TiBrCl in P4/nmm by GGA-PBE → unit cell volume (Z = 2) 135.4 Å³
MnPtO4 in I41md by r²SCAN+U → unit cell volume (Z = 4) 241.7 Å³
Ni2WTiSi4 in P2/m by PET-OMat-S (machine-learned potential) → volume of the unit cell 106.9 Å³, number of atoms in the cell 8, volume per atom 13.36 Å³
LiZnP in F-43m by WC → volume of the unit cell (Z = 4) 186.1 Å³
Ti2Bi2O7 in I-42d by r²SCAN+rVV10 → unit cell volume 559.2 Å³, number of formula units Z 4
InCdNaBr4 in P21/m by r²SCAN+rVV10 → conventional cell volume 440.6 Å³, number of atoms in the cell 14
SnZrTe4 in Cmc21 by r²SCAN+rVV10 → cell volume 771.6 Å³, number of atoms in the cell 24
Zn3As2 in P42/nmc by GGA-PBEsol → unit cell volume 797.6 Å³, number of formula units Z 8